According to MACE-MPA-0 (machine-learned potential), Zr3IrNi3Si5 in R3m, rhombohedral has a lowest optical phonon at the zone centre (negative if imaginary) of 24.23 cm⁻¹. At the r²SCAN shifted to the HSE06 gap level, Cs2Cr2O7 in C2/c shows an onset of direct absorption at 1 per μm of 4.39 eV, a calculated onset above band gap of 0.03 eV, an onset of direct absorption at 10 per μm of 4.42 eV, a direct absorption at 589 nm of 0.00 per μm and an efficiency of an ideal solar cell 0.5 μm thick by direct absorption of 0.0 %. According to r²SCAN, UPtAl in P-62m, hexagonal has a density of 12.8 g/cm³. According to HSE06, CuAlTe2 in I-42d (+3% biaxial strain in the (100) plane, other dimensions held) has a lowest optical phonon at the zone centre (negative if imaginary) of 60.84 cm⁻¹. According to v2-sregTM, Ba2AgAuAs2 in P-6m2 has a calculated band gap of 0.00 eV. At the HSE06 level, HeCa3Al2O6 in I4/mmm, tetragonal shows a calculated band gap of 5.32 eV. At the r²SCAN with HSE06 band edges level, F on O's site in Sr4Hf3SnO12 in P-1 (site 2i at 0.29 0.78 0.03, in the growth that favours it most) (remark: further charges may be stable) shows a formation energy with Fermi level in mid gap of 0.42 eV. At the r²SCAN+rVV10 shifted to the HSE06 gap level, Rb(H2Se)(SeH) in Cmc21, orthorhombic shows a refractive index at 589 nm (along a) of 1.95, a refractive index at 589 nm (along b) of 1.93 and a refractive index at 589 nm (along c) of 1.96. At the r²SCAN level, Sr2Pd2Au in Immm, orthorhombic shows a mean Bader charge (Sr) of 1.35 e, a mean Bader charge (Pd) of -0.88 e and a mean Bader charge (Au) of -0.92 e. At the rVV10 level, MoPt2Se4Te2 in P-3m1, trigonal shows a lowest optical phonon at the zone centre (negative if imaginary) of 26.67 cm⁻¹. At the r²SCAN+U level, Co(VO)2(PO4)2·4H2O in P-1, triclinic (at T = 300 K) shows a lattice thermal conductivity (c) of 3.3 W/(m K). According to HSE06, silver orthovanadate in Pmn21, orthorhombic has a calculated band gap of 2.10 eV. According to HISS, ordered Ba0.5Ca0.5O in P4/mmm, tetragonal has a calculated smallest direct gap of 4.182 eV, a shear modulus (Hill average) of 51.99 GPa, a Young's modulus (Hill average) of 131.6 GPa, an elastic constant C11 of 159.9 GPa, an elastic constant C12 of 62.55 GPa and an elastic constant C13 of 56.47 GPa. According to r²SCAN+rVV10, ordered LaSb0.5As0.25P0.25 in P2/m, monoclinic has a formation energy of -1.65 eV per atom. At the PBEsol level, Co5CuTi6 in Cmmm, orthorhombic (+1% biaxial strain parallel to (100)) shows a magnetic moment of 0.23 μB per atom. At the r²SCAN+U level, MnSc2VO6 in P1, triclinic shows a volume of 11.1 Å³ per atom. According to r²SCAN with HSE06 band edges, P-site Si in beta-ruthenium tetraphosphide (2i, frac. coords. 0.21 0.7 0.88, growth conditions minimizing the defect's E_form) has a formation energy with Fermi level at valence band top (charge 0) of 1.61 eV and a formation energy with Fermi level at valence band top (charge -1) of 1.75 eV. According to optPBE-vdW, Al2PAs in P-4m2 has a volume of 22.3 Å³ per atom. According to HSE06, a Cd–vacancy defect pair (Cd_In–V_In) in cubic indium(III) phosphide in F-43m, cubic (remark: Cd_In–v_In can rearrange into a lower defect; v_In can rearrange into a lower defect) has a binding energy (positive if they attract) (Fermi level at the conduction band's bottom) of -0.75 eV. According to r²SCAN+U, NiU2O6 in P321 has an electrons per atom (filled shells, Ni 3d) of 8.2, a band centre from the valence band top (filled shells, Ni 3d) of -3.17 eV, an electrons per atom (filled shells, U 6d) of 1.5, a band centre from the valence band top (filled shells, U 6d) of -4.11 eV, an electrons per atom (filled shells, U 5f) of 2.5 and a band centre from the valence band top (filled shells, U 5f) of -1.55 eV. At the r²SCAN with HSE06 band edges level, Si-site Nb in ordered MgSiAs1.5P0.5 in C2, monoclinic shows an emission width at 300 K (electron capture at charge +1) of 0.21 eV. According to r²SCAN+rVV10, GaSnI2Cl in Cmcm has a formation energy of -0.60 eV per atom. At the r²SCAN+rVV10 level, RbNa2Al4Ti6N13 in P-3m1, trigonal shows a volume of 10.9 Å³ per atom. At the HSE06 level, NiPd3Si8 in Pm-3m, cubic shows a volume of 15.2 Å³ per atom. At the r²SCAN level, V2NiGa in Immm (remark: The state that began with all its spins parallel has lost its moments, and lies 40 meV per spin above this order in r2SCAN, which is far less than parallel spins do in the model. So its spins don't follow the model, and none of these values can be relied on) shows a Neel temperature of 533 K, a mean field temperature of 827 K, a Curie Weiss temperature of -845 K, a magnon bandwidth of 401 meV and a fastest magnon speed of 100 km/s. At the r²SCAN level, La2CuSbS5 in Ima2 shows a powder d of 11.0 pm/V, a largest d with pump and harmonic polarised alike of 17.1 pm/V and a Miller ratio of 0.017 pm/V. According to r²SCAN+U, orthorhombic gadolinium nickelate has a hydrostatic bulk modulus of 178 GPa. According to r²SCAN, Zr3PS3 in I4132, cubic has an electrons per atom (filled shells, Zr 4d) of 3.0, an electrons per atom (filled shells, P 3p) of 3.7, a band centre from the valence band top (filled shells, P 3p) of -4.49 eV, an electrons per atom (filled shells, S 3p) of 4.6 and a band centre from the valence band top (filled shells, S 3p) of -4.09 eV. At the HSE06 level, Eu3(BO3)2F3 in C2/c, monoclinic shows a calculated least direct gap of 2.90 eV. At the r²SCAN level, BaAu4Si2 in Cmmm, orthorhombic shows an interband ε2 (3 eV) of 12 and an interband ε2 (5 eV) of 5.7. According to r²SCAN+U, GaCrF6 in R-3, rhombohedral has an electron effective mass of 2.30 electron masses. At the r²SCAN with HSE06 band edges level, Si-site P in BaSr2MgSi2O8 in P-3m1, trigonal (in the growth regime where the defect forms most readily) shows a formation energy with Fermi level in mid gap of -0.20 eV.